DFT results

[GGA-PBEsol] orthorhombic chromium monoboride, sheared by +1.5% between the [001] and [010] axes: D(E) averaged from about 0.2 eV below to about 0.2 eV above EF = 0.665 states/eV per atom, Fermi-surface average of vF = 3.414 10⁵ m/s, E(ε) − E(0) = 1.391 meV/atom, stress in shear = 3.623 GPa
[r2SCAN meta-GGA] Ni4 Sn2 Sr1 (No. 140): average net Bader charge per Sr atom = 1.34 e, average net Bader charge per Ni atom = -0.37 e, average net Bader charge per Sn atom = 0.06 e
[r2SCAN + spin-orbit coupling] Cs1 Ge1 O2 Rb1 Se1 (No. 12): spin-orbit-induced spin splitting in the valence band = 0.00 meV, coefficient α of the SOC-induced valence-band spin splitting = 0.00 eV Å, conduction-electron spin splitting = 0.00 meV, spin-splitting strength α in the conduction band = 0.00 eV Å
[r2SCAN meta-GGA] Cu1 Zr2 (No. 139), (213) surface plane: workfunction = 3.6 eV
[r2SCAN meta-GGA] amorphous Ge₁₂Se₈₈ (remark: a learned potential made the glass): static dielectric constant = 7.643
[r2SCAN meta-GGA] Ba2 O7 Sr1 Zr2 (No. 139) (remark: has imaginary modes): most negative phonon frequency = -111 1/cm, phonon cut-off frequency ν_max = 818 1/cm, highest zone-center longitudinal optical phonon frequency = 763 1/cm
[r2SCAN meta-GGA] Gd2 Lu1 Ni9 (No. 160): net magnetization = 0.2 μB/atom
[r2SCAN+rVV10] Ce1 P2 Se6 Tl1 (No. 14): local magnetic moment on Ce = 1.01 μB
[r2SCAN+rVV10] Ag2HgSnTe2Se2 (C2): volumetric mass density = 6.53 g cm⁻³, energy above the lowest-energy combination of other phases = 39 meV/atom, cohesion energy = 2.82 eV atom⁻¹
[r2SCAN meta-GGA] HfGaSi (Cmcm): Hf 5d projected DOS at the Fermi level (states/eV per Hf atom) = 0.67, Ga 4s projected DOS at the Fermi level (states/eV per Ga atom) = 0.023, Ga 4p projected DOS at the Fermi level (states/eV per Ga atom) = 0.24, Si 3p projected DOS at the Fermi level (states/eV per Si atom) = 0.084
[r2SCAN meta-GGA] As1 Mn1 Pt5 (No. 123): modulus of rigidity (G) = 74 GPa, Young's modulus = 198 GPa
[HSE06 + spin-orbit coupling] Ge1 O6 Te2 (No. 14), conduction electrons: thermoelectric power at 900 K and a carrier density of 1e+18 cm⁻³ = -779 μV K⁻¹, thermoelectric power at 900 K and a carrier density of 1e+19 cm⁻³ = -580 μV K⁻¹, thermoelectric power at 900 K and a carrier density of 1e+20 cm⁻³ = -382 μV K⁻¹, thermoelectric power at 900 K and a carrier density of 1e+21 cm⁻³ = -183 μV K⁻¹
[r2SCAN meta-GGA] Ta3Mn2Rh (P4/mmm): C11 = 415 GPa, C12 = 133 GPa, C13 = 203 GPa, C33 = 352 GPa, C44 = 91.5 GPa, C66 = 77.3 GPa
[r2SCAN meta-GGA] Mg11 Ni1 Sr1 (No. 12): DOS at the Fermi level = 0.58 per eV per atom
[r2SCAN meta-GGA] Nb6VFe (I4/mmm): antiferromagnetic-to-paramagnetic transition temperature = 146 K, magnetic transition temperature (MFA) = 201 K, magnon bandwidth W = 113 meV, largest spin-wave velocity = 27 km/s
[r2SCAN with HSE06 band edges] Zn2SnO4 (Cmmm), F on O's site, site 4j at 0 0.28 0.5, in the growth that favours it most: formation energy in the +1 charge state with the Fermi level at the valence band maximum = -2.25 eV, formation energy in the 0 charge state with the Fermi level at the valence band maximum = 0.22 eV
[r2SCAN meta-GGA] full-Heusler Co₂HfSi: theoretical band gap of the insulating spin channel = 1.71 eV
[r2SCAN meta-GGA] Al2 Cu1 Pt9 (No. 123): DOS at the Fermi level = 0.87 per eV per atom
[r2SCAN meta-GGA] Ag1 Rh2 Sc6 (No. 71): n(Sc 3d) per atom summed over filled states = 1.8, normalized first moment of the occupied Sc 3d projected density of states about EF = -1.55 eV, n(Rh 4d) per atom summed over filled states = 8.5, normalized first moment of the occupied Rh 4d projected density of states about EF = -3.01 eV, n(Ag 4d) per atom summed over filled states = 9.7, normalized first moment of the occupied Ag 4d projected density of states about EF = -5.20 eV
[r2SCAN meta-GGA] RbSb2(PO4)(SO4)2 (P-1), (011) surface, ending in Rb over O, from the bulk band edges: surface EA = 1.3 eV
[r2SCAN meta-GGA] Ag1 Al2 Ga2 (No. 166): ε″ (interband, 0.5 eV) = 224, ε″ (interband, 0.75 eV) = 121, ε″ (interband, 1 eV) = 96, ε″ (interband, 1.25 eV) = 78, ε″ (interband, 1.5 eV) = 44, ε″ (interband, 2 eV) = 20
[r2SCAN meta-GGA] Ba3 O6 Y2 (No. 139): linear strain along a (%) per 1% increase in volume = 0.30, per cent change in c-axis length for a unit-cell volume change of 1 per cent = 0.40
[r2SCAN meta-GGA] Cs3 Mo2 Na1 O8 (No. 164): sodium electric field gradient (Vzz) = -0.36 ×10²¹ V/m², asymmetry parameter η of the Na EFG tensor = 0.00, magnitude of the Na quadrupole coupling constant = 0.916 MHz, highest Na NQR frequency = 0.458 MHz, molybdenum electric field gradient (Vzz) = -2.22 ×10²¹ V/m², asymmetry parameter η of the Mo EFG tensor = 0.00
[PET-OMAD-S+D3(BJ) (machine-learned potential)] Al1 Ga1 In2 Sb4 (No. 160): GH = 22.05 GPa, Hill Young's modulus EH = 57.46 GPa, elastic constant C11 = 81.65 GPa, elastic constant C12 = 32.43 GPa, elastic constant C13 = 29.39 GPa, elastic constant C33 = 91.34 GPa
[r2SCAN meta-GGA] In2 Pd9 Y1 (No. 123): mean Bader basin volume V_Bader of Y = 13.1 Å3, mean Bader basin volume V_Bader of Pd = 17.1 Å3, mean Bader basin volume V_Bader of In = 14.7 Å3
[G0W0 with spin-orbit coupling] LiScGeO4 (P4122): theoretical band gap = 6.0 eV
[r2SCAN+U+rVV10] BaMnSn2Br8 (P-1): mean atomic volume = 31 Å^3/atom
[r2SCAN meta-GGA] chalcopyrite zinc silicon phosphide (No. 122): conduction-band Fröhlich electron–phonon coupling constant = 0.169, polaronic binding energy of a conduction electron = 8.7 meV, m*_pol (electron) = 0.37 m0, hole Fröhlich coupling constant = 0.171, polaron binding energy Ep (holes) = 8.8 meV, polaronic hole mass = 0.36 m0
[r2SCAN meta-GGA] Ho2 Ni3 Si5 (No. 72): real part of the dielectric function at 633 nm = 3.8, imaginary permittivity ε″ at 633 nm = 18
[HSE06 hybrid DFT] C12H16S2 (Pc): theoretical smallest direct band-gap energy Eg,dir = 4.60 eV, theoretical SOC-corrected band gap = 4.60 eV
[GGA-PBEsol] N2 Te1 U2 (No. 139), (101) surface plane, 3.7-Å-thick slab: D(E) averaged from about 0.2 eV below to about 0.2 eV above EF = 2.325 states/eV per atom, spin polarization around the Fermi energy = 99.37 %, largest local magnetic moment (spin contribution) = 1.449 μB
[r2SCAN shifted to the HSE06 gap] Br1 Ge1 O4 Pa1 (No. 12): index of refraction for b-polarized light (589 nm) = 2.02, refractive index n for 589 nm light polarised at 5° to the c axis = 2.16, refractive index at 589 nm nearly normal to the bc plane = 2.25